Within r2SCAN+U+rVV10, AgCl6Cu2 (space group No. 2) is found to have a volume of the unit cell (9 atoms) of 199.8 Å³. Pd2CuAgBr12 (space group C2/m) was studied in r2SCAN+D3(BJ), where its volume of the unit cell (32 atoms) equals 889.1 Å³. Within PBEsol, ReW2 (space group No. 69) is found to have a volume of the unit cell of 184.3 Å³, a number of formula units Z of 4 and a volume per atom of 15.36 Å³. Sc4Ta2B3C (space group P1) was studied in PBEsol, where its volume of the unit cell equals 154.1 Å³, its number of atoms in the cell equals 10 and its volume per atom equals 15.41 Å³. Within LAK, InN (space group F-43m) is found to have a volume of the unit cell of 130.0 Å³ and a number of formula units Z of 4. Within r2SCAN, Mg2N3Nb (space group No. 36) is found to have a volume of the unit cell of 315.6 Å³, a number of atoms in the cell of 24 and a volume per atom of 13.15 Å³. YSc3Pt4Sb4 (space group P-43m) was studied in PET-OMAD-S (machine-learned potential), where its volume of the unit cell (12 atoms) equals 258.4 Å³. Ga3InSb5Tl (space group No. 160) was studied in PET-OMat-S (machine-learned potential), where its volume of the unit cell (hexagonal axes) equals 993.2 Å³ and its number of atoms in the cell equals 30. Within r2SCAN, Ba2BiIrO6 (space group R-3) is found to have a volume of the unit cell (hexagonal axes, 30 atoms) of 458.4 Å³ and a volume per atom of 15.28 Å³. CrTa11 (space group No. 65) was studied in PBEsol, where its volume of the unit cell equals 412.9 Å³ and its number of atoms in the cell equals 24. Within PBEsol, AlInP2 (space group No. 115) is found to have a volume of the unit cell of 91.01 Å³ and a number of formula units Z of 1. Within MACE-MPA-0 (machine-learned potential), N2OZr2 (space group No. 62) is found to have a volume of the unit cell of 232.1 Å³ and a number of atoms in the cell of 20. Ba2H6Mg (space group No. 225) was studied in vdW-DF3-opt2, where its volume of the unit cell (36 atoms) equals 518.7 Å³. Within EAM (force field), Co4Ni4Pd5 (space group No. 87) is found to have a volume of the unit cell of 330.0 Å³ and a number of formula units Z of 2. Within r2SCAN, BrFeO5Te2 (space group No. 14) is found to have a volume of the unit cell (72 atoms) of 1229 Å³. Within PBEsol, Al2BaNi2 (space group No. 12) is found to have a volume of the unit cell (10 atoms) of 197.5 Å³.